Simulation summary

BaSnZr2O6 (Imm2) by SevenNet-l3i5+D3(BJ) (machine-learned potential) => lowest optical-branch frequency at the BZ center (negative for an imaginary mode) -25.92 cm^-1
Nb2Pt (I4/mcm) by SevenNet-0 (machine-learned potential) => lowest optical-branch frequency at the BZ center (negative for an imaginary mode) 40.86 cm^-1
Ag2CdGeS4 (I-4), +2.25% biaxial strain in the (001) plane by MACE-MPA-0 (machine-learned potential) => lowest optical-branch frequency at the BZ center (negative for an imaginary mode) 33.17 cm^-1
Nb4Rh (R-3m) by DFT (PBEsol) => lowest optical-branch frequency at the BZ center (negative for an imaginary mode) 146.2 cm^-1, ρab (phonon-limited, 300 K) 23.67 μΩ cm, c-axis resistivity due to electron-phonon scattering at 300 K 21.42 μΩ cm, electron-phonon mass enhancement parameter λ 0.534, electron mean free path λ (300 K) 4.526 nm
PbMg4Se5 (Imm2) by PET-OMat-S+D3(BJ) (machine-learned potential) => lowest optical-branch frequency at the BZ center (negative for an imaginary mode) 26.45 cm^-1
SbNbO4 (Cmc21), -1.6% biaxial strain in the (001) plane by HSE06 hybrid DFT => lowest optical-branch frequency at the BZ center (negative for an imaginary mode) 67.96 cm^-1
SrWO4 (P2/c) by DFT (PBEsol) => lowest optical-branch frequency at the BZ center (negative for an imaginary mode) 64.54 cm^-1, average κL at 300 K 1.686 W m-1 K-1, average lattice thermal conductivity of the isotopically pure crystal at 300 K 1.689 W m-1 K-1; vs experiment: SrWO4 (I41/a): thermal conductivity 3 W/(m K) (single crystal, 298 K)
CdZn3TeSe3 (Pm) by HSE06 hybrid DFT => lowest optical-branch frequency at the BZ center (negative for an imaginary mode) 47.20 cm^-1